Calculated properties

Ag5Cu (space group P4/mmm)
functional: r2SCAN+SOC
density of electronic states g(E) within roughly 0.2 eV on either side of the Fermi level: 0.265 states/eV per atom

tetragonal Hf2AgAs4 (space group P-4m2)
functional: DFT (PBEsol)
ΔH_f: -0.6 eV/atom

monoclinic Na2CaCoF6 (space group P2_1/c)
functional: r2SCAN+U
Co atomic magnetic moment μ(Co): 2.64 μB

RhZnIn (space group P-62m)
functional: r2SCAN meta-GGA
magnitude of C_Q(In): 111 MHz
highest zero-field quadrupole resonance frequency of the In nuclei: 18.1 MHz

orthorhombic tridymite (SiO2) (space group C2221), -3% uniaxial strain along [001]
functional: HSE06+BSE
E_B of the lowest-lying direct exciton: 1.298 eV
BSE refractive index at 589 nm: 1.539
experiment: unstrained SiO2 (cristobalite): refractive index 1.487 (at 589 nm); unstrained SiO2 (α-quartz, P3121): exciton binding energy 0.6 eV (single crystal, approximate, absorption edge minus first exciton peak)

monoclinic HfZrTiPd4As4 (space group Pm), conduction-band electrons
functional: r2SCAN + spin-orbit coupling
remark: The undoped crystal's own electrons and holes change the coefficient by 10 μV/K or more up to 10²⁰ per cm³ at 300 K, up to 10²¹ at 600 K and up to 10²¹ at 900 K, and the second set's often at heavier doping and lower temperature too. Those values, of which some even have their sign reversed, hang on the overlap, and on giving electrons and holes the same relaxation time. r2SCAN can close a real gap. HSE06 gives these bands no gap
(S²σ/τ)_max at T = 300 K: 3.4 ×10¹⁰ W/(m K² s)
(S²σ/τ)_max at T = 600 K: 4.4 ×10¹⁰ W/(m K² s)
(S²σ/τ)_max at T = 900 K: 1.8 ×10¹⁰ W/(m K² s)

orthorhombic ordered Ba0.5Ca0.5O (space group Pnma), Mn incorporated on the Ca sublattice
functional: r2SCAN with HSE06 band edges
number of unpaired spins in charge state +3: 2
number of unpaired spins in charge state +2: 3
number of unpaired spins in charge state +1: 4
number of unpaired spins in charge state 0: 5

η-AuSn4(130) surface (space group Ccce)
functional: r2SCAN meta-GGA
work function φ: 4.1 eV